Simulation summary

TaNbPd in I4mm; r2SCAN; ε″ (interband, 3 eV) 19; ε″ (interband, 5 eV) 14
Mg3Ga9Al2 in Immm; r2SCAN; ε″ (interband, 0.5 eV) 151; ε″ (interband, 0.75 eV) 103; ε″ (interband, 1 eV) 59; ε″ (interband, 1.25 eV) 49; ε″ (interband, 1.5 eV) 50; ε″ (interband, 2 eV) 37